First-principles data

Y2AuAl8 in P4/mmm was studied in r2SCAN, where its E<sub>hull</sub> equals 78 meV atom⁻¹, its cohesive energy E<sub>c</sub> equals 4.07 eV atom⁻¹, its DOS at the Fermi level equals 0.36 per eV per atom, its Sommerfeld constant without mass enhancement equals 9.2 mJ/(mol K²), its density ρ equals 4.71 g cm⁻³ and its formation energy with SOC equals -0.404 eV atom⁻¹. Within r2SCAN, ZrNiSrS<sub>3</sub> in Cmcm, no. 63 is found to have an E<sub>hull</sub> of 4 meV atom⁻¹, a cohesive energy E<sub>c</sub> of 5.24 eV atom⁻¹, a DOS at the Fermi level of 0.12 per eV per atom, a Sommerfeld constant without mass enhancement of 1.68 mJ/(mol K²) and a density ρ of 4.76 g cm⁻³. ZnPd<sub>8</sub>V<sub>2</sub> in C2/m, no. 12 was studied in r2SCAN, where its E<sub>hull</sub> equals 41 meV atom⁻¹, its cohesive energy E<sub>c</sub> equals 4.26 eV atom⁻¹, its DOS at the Fermi level equals 0.70 per eV per atom, its Sommerfeld constant without mass enhancement equals 18.3 mJ/(mol K²) and its density ρ equals 10.55 g cm⁻³. Ti3Co2Pd in P4/mmm was studied in r2SCAN, where its E<sub>hull</sub> equals 32 meV atom⁻¹, its cohesive energy E<sub>c</sub> equals 5.03 eV atom⁻¹, its DOS at the Fermi level equals 0.71 per eV per atom, its Sommerfeld constant without mass enhancement equals 10.14 mJ/(mol K²) and its density ρ equals 7.24 g cm⁻³. AlPtBiO<sub>6</sub> in P-31c, no. 163 was studied in r2SCAN, where its E<sub>hull</sub> equals 75 meV atom⁻¹, its cohesive energy E<sub>c</sub> equals 4.65 eV atom⁻¹, its DOS at the Fermi level equals 0.06 per eV per atom, its Sommerfeld constant without mass enhancement equals 1.35 mJ/(mol K²), its density ρ equals 8.77 g cm⁻³ and its formation energy with SOC equals -1.429 eV atom⁻¹. Within r2SCAN, VCr14Fe in Cmmm is found to have an E<sub>hull</sub> of 59 meV atom⁻¹, a cohesive energy E<sub>c</sub> of 3.59 eV atom⁻¹, a DOS at the Fermi level of 0.26 per eV per atom, a Sommerfeld constant without mass enhancement of 9.6 mJ/(mol K²) and a density ρ of 6.70 g cm⁻³. Within r2SCAN, NbHf<sub>4</sub>ScSi<sub>4</sub> in P4/m, no. 83 is found to have an E<sub>hull</sub> of 30 meV atom⁻¹, a cohesive energy E<sub>c</sub> of 6.28 eV atom⁻¹, a DOS at the Fermi level of 0.62 per eV per atom, a Sommerfeld constant without mass enhancement of 14.7 mJ/(mol K²), a density ρ of 9.04 g cm⁻³ and a formation energy with SOC of -0.822 eV atom⁻¹. Within r2SCAN, Ag<sub>4</sub>Mg<sub>5</sub>Ge in P4/mmm, no. 123 is found to have an E<sub>hull</sub> of 63 meV atom⁻¹, a cohesive energy E<sub>c</sub> of 2.57 eV atom⁻¹, a DOS at the Fermi level of 0.28 per eV per atom, a Sommerfeld constant without mass enhancement of 6.5 mJ/(mol K²) and a density ρ of 5.71 g cm⁻³. RhCaSb<sub>2</sub> in P4/nmm, no. 129 was studied in r2SCAN, where its E<sub>hull</sub> equals 71 meV atom⁻¹, its cohesive energy E<sub>c</sub> equals 3.91 eV atom⁻¹, its DOS at the Fermi level equals 0.56 per eV per atom, its Sommerfeld constant without mass enhancement equals 5.32 mJ/(mol K²), its density ρ equals 6.63 g cm⁻³ and its formation energy with SOC equals -0.750 eV atom⁻¹. Al<sub>2</sub>Pd<sub>5</sub>Pu in I4/mmm, no. 139 was studied in r2SCAN, where its E<sub>hull</sub> equals 0.0 meV atom⁻¹, its cohesive energy E<sub>c</sub> equals 4.72 eV atom⁻¹, its DOS at the Fermi level equals 0.27 per eV per atom, its Sommerfeld constant without mass enhancement equals 5.04 mJ/(mol K²), its density ρ equals 10.71 g cm⁻³ and its formation energy with SOC equals -0.858 eV atom⁻¹. ZnPtPd in Pm, no. 6 was studied in r2SCAN, where its E<sub>hull</sub> equals 8 meV atom⁻¹, its cohesive energy E<sub>c</sub> equals 4.21 eV atom⁻¹, its DOS at the Fermi level equals 0.39 per eV per atom, its Sommerfeld constant without mass enhancement equals 2.79 mJ/(mol K²), its density ρ equals 14.09 g cm⁻³ and its formation energy with SOC equals -0.446 eV atom⁻¹. NbHf<sub>4</sub>C<sub>5</sub> in I4/m, no. 87 was studied in r2SCAN, where its E<sub>hull</sub> equals 2 meV atom⁻¹, its cohesive energy E<sub>c</sub> equals 8.01 eV atom⁻¹, its DOS at the Fermi level equals 0.19 per eV per atom, its Sommerfeld constant without mass enhancement equals 4.4 mJ/(mol K²), its density ρ equals 11.8 g cm⁻³ and its formation energy with SOC equals -1.011 eV atom⁻¹.